Simulation summary

Crystal	Space group	Case	Functional	Remark	Result
Fe9Ti2Y	P4/mbm, #127	-	r2SCAN	-	formation energy per atom -0.12 eV atom⁻¹
La2Y2CBi2	I4/mmm, #139	-	r2SCAN+rVV10	-	mean Bader atomic volume of lanthanum 27.0 Å³; mean Bader atomic volume of yttrium 16.2 Å³; mean Bader atomic volume of carbon 18.5 Å³; mean Bader atomic volume of bismuth 46.9 Å³
NpNiCsSe3	P2_1/m, #11	-	r2SCAN+rVV10	-	abs(m_spin) on Ni (SOC) 1.10 Bohr magnetons; abs(m_spin) on Np (SOC) 3.22 Bohr magnetons; abs(m_spin) on Se (SOC) 0.11 Bohr magnetons
KFrF2	R-3m, #166	-	r2SCAN+SOC	-	cell volume per atom 23.7 Å3/atom
SrMg5	P6/mmm	-	PET-OMat-S (machine-learned potential)	-	cell volume per atom 27.8 Å3/atom
GaCd	P-6m2, #187	on the lattice of MgGa	r2SCAN	-	average nearest-neighbor distance 2.882 Å; mean bond length between the Cd site and its 12 nearest neighbours 3.023 Å
SnInF3	Cmcm, #63	-	r2SCAN+rVV10	-	EFG V_zz (In) -6.07 ×10²¹ V/m²; η_Q(In) 0.36; magnitude of e²qQ/h at the In site 113 MHz; highest-frequency In NQR line 18.7 MHz; EFG V_zz (Sn) -25.0 ×10²¹ V/m²; η_Q(Sn) 0.06
Pt12MnY3	P4/mmm, #123	-	r2SCAN	-	average Bader charge of Y 1.80 e; average Bader charge of Mn 1.12 e; average Bader charge of Pt -0.54 e
ordered Ba0.8Sr0.2	I4/m, #87	-	r2SCAN	elastically unstable	C16 -6.3 GPa
Cd4Hg3Te6I2	P3m1, #156	-	G0W0 with spin-orbit coupling	-	calculated bandgap 1.45 eV
β-Si3N4	P63/m	Ti on Si's site next to interstitial H	HSE06	-	binding energy E_b (> 0 is attractive) for Fermi level at the valence band maximum 0.07 eV; binding energy E_b (> 0 is attractive) for Fermi level in the middle of the gap 0.19 eV; binding energy E_b (> 0 is attractive) for neutral defects 1.26 eV
AgMg3La4	P4/mmm, #123	-	r2SCAN	-	cell volume per atom 30.5 Å3/atom
HgCd4O5	C2/m	electrons	r2SCAN + SOC	The undoped crystal's own electrons and holes change the coefficient by 10 μV/K or more up to 10²⁰ per cm³ at 300 K, up to 10²⁰ at 600 K and up to 10²⁰ at 900 K, and the second set's often at heavier doping and lower temperature too. Those values, of which some even have their sign reversed, hang on the overlap, and on giving electrons and holes the same relaxation time. r2SCAN can close a real gap	S (900 K, doping 1e+18 cm⁻³) 17 μV/K; S (900 K, doping 1e+19 cm⁻³) 16 μV/K; S (900 K, doping 1e+20 cm⁻³) -3 μV/K
PdK2RbF5	P4/mbm, #127	-	r2SCAN + SOC	-	r2SCAN+SOC band gap 2.68 eV
Zn2ICl3	Pmm2	-	r2SCAN+rVV10	-	electron effective mass along b 0.33 m_0; electron effective mass along [100] 0.39 m_0; electron effective mass along c 0.40 m_0
SnSc2Th2SiC	C2/m, #12	-	r2SCAN	-	calculated density 7.37 g cm⁻³; decomposition energy ΔE_d (compound minus competing phases) -21 meV atom⁻¹; cohesive energy (E_coh) 5.87 eV atom⁻¹; electronic density of states at the Fermi level N(E_F) 0.57 per eV per atom